compound	space group	method	density of states at the Fermi level [per eV per atom]
LaNi5Sn	#194	DFT (r2SCAN)	0.69
CrTa2Te6	#12	r²SCAN+rVV10	0.35
TaVP	#189	DFT (r2SCAN)	0.42
Yb2Ag7	#63	DFT (r2SCAN)	0.57
TiVB2	Amm2	DFT (r2SCAN)	0.47
WCo3	Pm-3m	DFT (r2SCAN)	0.32
Zr13Bi3	#38	DFT (r2SCAN)	0.99
ScNi2Cu	#123	DFT (r2SCAN)	0.29
MgGaAl4	Cmmm	DFT (r2SCAN)	0.35
W2MoAl	#40	DFT (r2SCAN)	0.43
Sc5CrRu6	#71	DFT (r2SCAN)	0.60
Sr3AgFe2O8	#25	r²SCAN+U	0.11
TaCuAu2	#99	DFT (r2SCAN)	0.61
YPt4Sn12	#204	DFT (r2SCAN)	0.47
MnRhTiS4	#8	DFT (r2SCAN)	0.27
Ti2VIr	P4/mmm	DFT (r2SCAN)	0.68
HoRh2Si2	#139	DFT (r2SCAN)	0.42
ScPt2Si3	#12	DFT (r2SCAN)	0.23
Mg2Cu3Zn	#166	DFT (r2SCAN)	0.36
LaYSc3	#12	DFT (r2SCAN)	1.45
MnSbSe4	P2/m	r²SCAN+rVV10	0.36
Ca3GdTi4O12	#6	r²SCAN+U	0.16
Ti2Pd2InGa	#187	DFT (r2SCAN)	0.56
Gd4RhCd	#216	DFT (r2SCAN)	0.55